{"compound": "Li2O11Si5", "space_group": "No. 5", "method": "r2SCAN+rVV10", "volume of the unit cell (Z = 4) [Å³]": 971.3}
{"compound": "As2BaO8Ti", "space_group": "No. 147", "method": "MS0", "volume of the unit cell (Z = 1) [Å³]": 176.7}
{"compound": "Ca2FeH6", "space_group": "No. 225", "method": "r2SCAN meta-GGA", "volume of the unit cell (36 atoms) [Å³]": 341.6}
{"compound": "TaHfCN", "space_group": "R3m", "method": "LAK", "volume of the unit cell (hexagonal axes) [Å³]": 139.8, "number of formula units Z": 3}
{"compound": "B4F13K", "space_group": "No. 1", "method": "r2SCAN meta-GGA", "volume of the unit cell [Å³]": 239.2, "number of atoms in the cell": 18, "volume per atom [Å³]": 13.29}
{"compound": "BSn3Zr5", "space_group": "No. 193", "method": "r2SCAN meta-GGA", "volume of the unit cell (18 atoms) [Å³]": 369.2}
{"compound": "CuGaNi", "space_group": "No. 156", "method": "GGA-PBEsol", "volume of the unit cell (Z = 1) [Å³]": 36.41}
{"compound": "LaYO3", "space_group": "R-3", "method": "PET-OMat-S+D3(BJ) (machine-learned potential)", "volume of the unit cell (hexagonal axes, Z = 6) [Å³]": 477.1, "volume per atom [Å³]": 15.90}
{"compound": "Hg2Mg2SSe3", "space_group": "No. 6", "method": "PET-OMAD-S (machine-learned potential)", "volume of the unit cell [Å³]": 212.0, "number of formula units Z": 1}
{"compound": "Al2CoNb", "space_group": "No. 123", "method": "GGA-PBEsol", "volume of the unit cell (4 atoms) [Å³]": 56.39}
{"compound": "As", "space_group": "No. 12", "method": "r2SCAN+D3(BJ)", "volume of the unit cell [Å³]": 86.86, "number of atoms in the cell": 4, "volume per atom [Å³]": 21.72}
{"compound": "Cu3Ni", "space_group": "No. 187", "method": "GGA-PBEsol", "volume of the unit cell [Å³]": 44.25, "number of formula units Z": 1}
{"compound": "NSc2Zn", "space_group": "No. 194", "method": "r2SCAN+rVV10", "volume of the unit cell (Z = 2) [Å³]": 125.0}
{"compound": "Cd9InSb2", "space_group": "No. 164", "method": "r2SCAN meta-GGA", "volume of the unit cell (Z = 1) [Å³]": 289.2}
{"compound": "NaPb2Se4Tl", "space_group": "No. 10", "method": "r2SCAN+rVV10", "volume of the unit cell (Z = 1) [Å³]": 212.6}
{"compound": "Cl2CsI", "space_group": "No. 166", "method": "MACE-MPA-0 (machine-learned potential)", "volume of the unit cell (hexagonal axes, Z = 3) [Å³]": 469.0}
{"compound": "KNaAl2Si2", "space_group": "P4mm", "method": "GGA-PBEsol", "volume of the unit cell (6 atoms) [Å³]": 136.8, "volume per atom [Å³]": 22.80}
{"compound": "Ga2In3PSb4", "space_group": "No. 44", "method": "GGA-PBEsol", "volume of the unit cell [Å³]": 603.5, "number of formula units Z": 2, "volume per atom [Å³]": 30.17}
{"compound": "CsCl-type AlSc", "method": "DFT-LDA", "volume of the unit cell (2 atoms) [Å³]": 36.17}
{"compound": "FeNiPtTi", "space_group": "No. 99", "method": "MACE-MPA-0 (machine-learned potential)", "volume of the unit cell [Å³]": 54.75, "number of formula units Z": 1}
{"compound": "C4Nb2TaW", "space_group": "No. 8", "method": "rev-vdW-DF2", "volume of the unit cell (16 atoms) [Å³]": 181.1}
{"compound": "AlB3As4", "space_group": "P-6m2", "method": "PBE+D3(BJ)", "volume of the unit cell [Å³]": 158.4, "number of atoms in the cell": 8}
{"compound": "AlO4RbTi", "space_group": "No. 33", "method": "r2SCAN meta-GGA", "volume of the unit cell [Å³]": 477.4, "number of atoms in the cell": 28}
{"compound": "InSb", "space_group": "No. 194", "method": "DFT-LDA", "volume of the unit cell (Z = 2) [Å³]": 109.1}
{"compound": "Mo5Nb2W5", "space_group": "No. 13", "method": "r2SCAN meta-GGA", "volume of the unit cell [Å³]": 386.2, "number of atoms in the cell": 24}
{"compound": "alpha-C3Mg2", "method": "rev-vdW-DF2", "volume of the unit cell [Å³]": 127.4, "number of atoms in the cell": 10, "volume per atom [Å³]": 12.74}
{"compound": "AlMnRu2", "space_group": "No. 166", "method": "PET-OMat-S (machine-learned potential)", "volume of the unit cell (hexagonal axes) [Å³]": 158.8, "number of atoms in the cell": 12}
{"compound": "Zr3TiO8", "space_group": "I-42m", "method": "MACE-MPA-0 (machine-learned potential)", "volume of the unit cell [Å³]": 277.1, "number of formula units Z": 2}
{"compound": "Sr2MgReO6", "space_group": "Fm-3m", "method": "GGA-PBE", "volume of the unit cell (40 atoms) [Å³]": 506.8}
{"compound": "awaruite (FeNi3)", "method": "EAM (force field)", "volume of the unit cell [Å³]": 41.47, "number of atoms in the cell": 4, "volume per atom [Å³]": 10.37}
{"compound": "C5Ta2TiV2", "space_group": "No. 139", "method": "SevenNet-l3i5 (machine-learned potential)", "volume of the unit cell (20 atoms) [Å³]": 206.0}
{"compound": "Cu4GeS4SiTe4Zn2", "space_group": "No. 38", "method": "r2SCAN-L", "volume of the unit cell [Å³]": 719.4, "number of atoms in the cell": 32, "volume per atom [Å³]": 22.48}